First-principles data

MnAl2B (Cmcm) by r2SCAN → net magnetic moment 0.00 μB per formula unit
beryllium silicate (Be2SiO4) (I-42m) by r2SCAN → total magnetic moment per formula unit 0.00 μB
PuRu2Si2 (I4/mmm) by mBEEF (remark: other calculations of this phase find no net moment) → net magnetic moment 5.28 μB/formula unit
La2FeCrO6 (P21/c) by r2SCAN+U → net moment 2.0 μB/formula unit
Ti3RuPt2Fe3Al3 (Imm2) by vdW-DF-cx (remark: another spin order may be lower) → net moment m per formula unit 0.75 μB
HfMoTi2O8 (Cmmm) by optB88-vdW (remark: another spin order may be lower) → magnetic moment 2.00 μB/formula unit
Co2CrS4 (P-42m) by rVV10 (remark: another spin order may be lower) → magnetic moment 1.84 μB/formula unit
Ba2CrVSO5 (I4mm) by PBEsol (remark: not the ground state) → total magnetic moment 2.96 μB/formula unit
GeRu2O5 (C2/c) by r2SCAN → net magnetic moment 0.00 μB/formula unit
Hg2TeBr6 (P1) by r2SCAN+rVV10 → magnetic moment per formula unit 0.00 μB
HfNb2VO8 (Cmmm) by optB86b-vdW (remark: another spin order may be lower) → total magnetic moment 2.72 μB per formula unit
BaSr4Mn5O15 (R-3m) by PBE+U (remark: another spin order may be lower) → magnetic moment 16.07 μB/formula unit